DFT results

Formula; Symmetry; Theory; Result
Sc6Al2O; P-3m1; DFT (r2SCAN); "conventional cell volume 172.0 Å³; number of atoms in the cell 9; volume per atom 19.11 Å³"
Rb2RhH5; P4/mmm; DFT (r2SCAN); "conventional cell volume 138.7 Å³; number of atoms in the cell 8"
TaPt6Ga; P4/mmm; optB88-vdW; "conventional cell volume 126.2 Å³; number of formula units Z 1"
Cd2HgSTe2; Imm2; DFT-PBEsol; "conventional cell volume 372.4 Å³; number of atoms in the cell 12"